DFT results

At the PBEsol level, VWSi (space group F-43m, No. 216) shows a single-crystal elastic constant C12 of 162.6 GPa, a single-crystal elastic constant C44 of 17.78 GPa, a largest local magnetic moment (spin contribution) of 0.953 μB and a Hill-averaged Poisson ratio of 0.475.